Calculated properties

DFT-r2SCAN predicts that A-type Lu<sub>2</sub>O<sub>3</sub> (P-3m1) has a static dielectric constant of 19.6. Experiment gives Lu2O3 (Ia-3) a static permittivity of 12.9 (polycrystal, 298 K).
r2SCAN+rVV10 gives BaAg<sub>2</sub>SiSe<sub>4</sub> (I-42m) a static dielectric constant of 10.6.
DFT-r2SCAN gives AcCl<sub>3</sub> (P6<sub>3</sub>/m) a static dielectric constant of 7.9.
PBE+D3(BJ) predicts that gamma-GaSe (R3m) (-1% biaxial strain in the (0001) plane) (remark: doubtful) has a static dielectric constant of 10.2. Experimentally, unstrained GaSe (phase not stated) has a static permittivity of 10.6 (in the basal plane).